formula; symmetry; theory; N(E_F) including spin-orbit coupling [per eV per atom]
Er5Ni2Te2; Cmcm; DFT-r2SCAN; 0.79